Calculated properties

crystal, space group, theory, remark, result
monoclinic CrIrNi, "P2₁/m, monoclinic", DFT-r2SCAN, -, conventional cell volume 72.05 Å³; number of atoms in the cell 6
cubic Ag₂HfMg, "Fm-3m, cubic", SCAN+rVV10, -, conventional cell volume 286.7 Å³; number of atoms in the cell 16; volume per atom 17.92 Å³
rhombohedral HgMg₄Se₂Te₃, "R3m, rhombohedral", MACE-MPA-0+D3(BJ) (machine-learned potential), -, conventional cell volume (hexagonal axes) 921.1 Å³; number of formula units Z 3
tetragonal AgGaHg₂Te₄, "I-42m, tetragonal", HSE06+D3, -, conventional cell volume 500.8 Å³; number of atoms in the cell 16; volume per atom 31.30 Å³
monoclinic Ni₂O₉V₄, "C2/c, monoclinic", r2SCAN+U+rVV10, -, conventional cell volume 591.6 Å³; number of atoms in the cell 60
cubic Ba₂LaRuS₆, "Fm-3m, cubic", DFT-r2SCAN, not the ground state, conventional cell volume (Z = 4) 1051 Å³
monoclinic O₁₂Os₂Sr₃Tc₂, "Cm, monoclinic", DFT-r2SCAN, -, conventional cell volume (Z = 2) 477.3 Å³
tetragonal Ba₂Br₃I, "P-4m2, tetragonal", DFT-r2SCAN, -, conventional cell volume 245.5 Å³; number of formula units Z 1; volume per atom 40.91 Å³
rhombohedral AlAsGa₃P₃, "R3m, rhombohedral", HISS+SOC, -, conventional cell volume (hexagonal axes) 495.5 Å³; number of atoms in the cell 24
triclinic SiTe₃V, "P-1, triclinic", r2SCAN+rVV10, -, conventional cell volume (Z = 2) 275.6 Å³; volume per atom 27.56 Å³
CsCl-type LiMg, -, MACE-MPA-0 (machine-learned potential), -, conventional cell volume (Z = 1) 40.63 Å³
Ti4InP3, P63/mmc, DFT-r2SCAN, -, conventional cell volume (Z = 2) 269.7 Å³
tetragonal Al₅Fe₄W, "P4/mmm, tetragonal", DFT-r2SCAN, -, conventional cell volume 132.8 Å³; number of formula units Z 1; volume per atom 13.28 Å³
monoclinic AlH₂O₁₀P₃, "P2₁/c, monoclinic", DFT-r2SCAN, -, conventional cell volume 705.3 Å³; number of atoms in the cell 64; volume per atom 11.02 Å³
tetragonal LaNRh₂Si₂, "I4/mmm, tetragonal", SevenNet-l3i5 (machine-learned potential), -, conventional cell volume (Z = 2) 194.8 Å³
Ti2MoB6, P6/mmm, DFT-r2SCAN, -, conventional cell volume (Z = 1) 76.78 Å³
rhombohedral BaS₃Sn, "R-3c, rhombohedral", DFT-r2SCAN, -, conventional cell volume (hexagonal axes) 761.9 Å³; number of atoms in the cell 30; volume per atom 25.40 Å³
hexagonal AgAl₅, "P-62m, hexagonal", DFT-HSE06, -, conventional cell volume 100.8 Å³; number of atoms in the cell 6; volume per atom 16.80 Å³
fcc Mo, -, DFT-r2SCAN, -, conventional cell volume 63.60 Å³; number of atoms in the cell 4; volume per atom 15.90 Å³
Cu3Ag3Sn2In2, Pm, r2SCAN+SOC, -, conventional cell volume (10 atoms) 187.3 Å³
rhombohedral SeSn₂Te₃, "R-3m, rhombohedral", SevenNet-l3i5 (machine-learned potential), -, conventional cell volume (hexagonal axes) 1216 Å³; number of formula units Z 6; volume per atom 33.78 Å³
GaP, -, DFT-PBE, -, conventional cell volume 170.4 Å³; number of atoms in the cell 8; volume per atom 21.30 Å³
Sr3Cu2Al2O5Se2, I4/mmm, DFT-r2SCAN, -, conventional cell volume 402.1 Å³; number of atoms in the cell 28
Pb2ZrTiO6, P4/mmm, DFT (LDA), -, conventional cell volume (10 atoms) 127.7 Å³; volume per atom 12.77 Å³
monoclinic AgAuCaGeS₄, "C2, monoclinic", DFT-PBEsol, -, conventional cell volume (16 atoms) 351.8 Å³; volume per atom 21.99 Å³
tetragonal Ag₄Bi₃Cd₄Sb, "I4mm, tetragonal", rMS-RPBEl, -, conventional cell volume (24 atoms) 576.9 Å³
HfNb2TiSi8, Amm2, DFT-PBEsol, -, conventional cell volume 354.9 Å³; number of formula units Z 2
Ga2AlSbAs2, P3m1, DFT-PBEsol, -, conventional cell volume 148.8 Å³; number of formula units Z 1; volume per atom 24.80 Å³
CrB-type BV, "Cmcm, orthorhombic", PET-OMat-S (machine-learned potential), -, conventional cell volume 72.91 Å³; number of atoms in the cell 8; volume per atom 9.114 Å³
MgZnSe2, R3m, DFT-r2SCAN, -, conventional cell volume (hexagonal axes) 293.2 Å³; number of atoms in the cell 12
trigonal Al₃Ir₂, "P-3m1, trigonal", DFT-HSE06, -, conventional cell volume (Z = 1) 77.00 Å³
Ca2Pt6Si, C2/m, DFT-r2SCAN, -, conventional cell volume 317.2 Å³; number of formula units Z 2